DFT results

Within r2SCAN+U, Ca$_2$CuF$_6$ (No. 64) is found to have a magnetization M of 0.11 μB per atom.

Pt$_3$CrO$_8$ (No. 186) was studied in r2SCAN, where its magnetization M equals 0.17 μB per atom.

Within r2SCAN, Pd$_2$Sn$_3$ (No. 194) is found to have a magnetization M of 0.00 μB per atom.

Within HSE03, Hf$_3$Cr$_2$In$_3$ (No. 71) (remark: not the ground state) is found to have a magnetization M of 0.80 μB per atom.